crystal  space group  system  method  remark  result
FrGdS₂  R3̄m, #166  -  HSE06  -  calculated least direct gap 3.09 eV; calculated band gap with spin-orbit coupling 2.93 eV
Mg₂InBi  P4/mmm, #123  -  r²SCAN+rVV10  -  states at Fermi level with spin-orbit coupling 0.32 per eV per atom
GaBNSb  P3m1, #156  -  HISS  -  density of states within about 0.2 eV of the Fermi level 0.078 states/eV per atom
HfS  I41md  -  r2SCAN  -  states at Fermi level with spin-orbit coupling 0.004 per eV per atom; cohesive energy with spin-orbit coupling 6.14 eV/atom
Nb₂MoReSe₈  P3m1, #156  -  HSE06  -  calculated band gap 0.00 eV
ordered AgSn₀.₅Ge₀.₅S₂  Ama2, #40  -  r2SCAN  -  electron effective mass 0.54 electron masses
BaLaZnNbO₆  P1, #1  at a temperature of 300 K  r2SCAN  -  lattice thermal conductivity within one 100 nm grain (a) 1.7 W/(m K); lattice thermal conductivity within one 100 nm grain (b) 1.6 W/(m K); lattice thermal conductivity within one 100 nm grain (c) 1.6 W/(m K)
Hf₃Au₄  I4/mmm, #139  -  r2SCAN  -  mean Bader basin volume (Hf) 15.3 Å³; mean Bader basin volume (Au) 21.4 Å³
zirconium tin carbide MAX phase  P6₃/mmc, #194  (101̄1) surface, terminated by Zr over C and, on the other side, terminated by Sn over Zr and C  r2SCAN  -  mean surface energy 1.76 J/m²; mean tensile surface stress averaged over directions 2.1 N/m
manganese aluminum  Pm3̄m, #221  biaxial ε∥ = +0.8%, (001) plane  SevenNet-l3i5 (machine-learned potential)  -  energy relative to the unstrained cell 0.274 meV/atom; mean in-plane stress, positive in tension 0.442 GPa
Ca₂Pd₃Sb₂  C2/m, #12  -  r2SCAN  -  elastic constant (C44) 30.3 GPa; elastic constant (C55) 20.8 GPa; elastic constant (C66) 16.7 GPa; elastic constant (C15) 2.1 GPa; elastic constant (C25) -13.4 GPa; elastic constant (C35) 10.6 GPa
In4P2AsSb  P3m1  at 4 GPa  LDA  -  volume 26.1 Å³ per atom
C40 TaSi2  P6222  dilute Ge solute  r2SCAN  it replaces Si; with a chemical potential of -0.22 eV for the replaced atom  heat of solution from its element 0.29 eV
amorphous La30Zr29Al24Hf17 oxide  -  -  r²SCAN with HSE06's shift  a learned potential made the glass  calculated Tauc gap 5.409 eV; refractive index at 633 nm 2.022
ScHfB₄  Pmma, #51  -  r2SCAN  -  bulk modulus 226 GPa
MAX-phase V₂GaC  -  (101̄0) surface, slab thickness = 7.5 Å  HISS  doubtful: it includes the strain energy of another functional's geometry  surface energy 3.26 J/m²
SrIrCl₆  C2/m, #12  -  r²SCAN+rVV10  -  magnetic moment 0.12 μB per atom
NpOBr₂  Cm, #8  -  HSE06  -  calculated band gap 2.60 eV
KMo₃Te₃  P6₃/m, #176  -  r²SCAN+rVV10  -  shear modulus 22.6 GPa; Young's modulus 56.1 GPa; Poisson ratio 0.24; density 6.39 g/cm³; hydrostatic bulk modulus 28.9 GPa; universal anisotropy index 2.7
MgGeSb2  I-42d  electrons  r²SCAN with spin–orbit coupling  The undoped crystal's own electrons and holes change the coefficient by 10 μV/K or more up to 10¹⁸ per cm³ at 600 K and up to 10¹⁹ at 900 K, and the second set's often at heavier doping and lower temperature too. Those values hang on the gap, and on giving electrons and holes the same relaxation time. r2SCAN usually makes a gap too narrow. HSE06 gives these bands a gap of 0.87 eV  Seebeck coefficient at 300 K (doping 1e+18 per cm³) -455 μV/K; Seebeck coefficient at 300 K (doping 1e+19 per cm³) -271 μV/K; Seebeck coefficient at 300 K (doping 1e+20 per cm³) -144 μV/K; Seebeck coefficient at 300 K (doping 1e+21 per cm³) -50 μV/K
Ge₅Si₂C  Cmm2, #35  neutral Ge on the C site, 32 atoms per supercell  HSE06  -  density of states within about 0.4 eV of the Fermi level 0.016 states/eV per atom
ordered Zr₀.₇₅Ti₀.₂₅As  P3m1, #156  neutral As vacancy (site 2 of 4), 32 atoms per supercell  r²SCAN+D3(BJ)  -  density of states within about 0.4 eV of the Fermi level 0.455 states/eV per atom
LaNi6Ge4  P-6m2  -  r2SCAN  -  interband ε2 (3 eV) 13; interband ε2 (5 eV) 10
L10 iron palladium  P4/mmm, #123  -  r2SCAN  -  mean interband ε2 from 800 to 2500 nm 19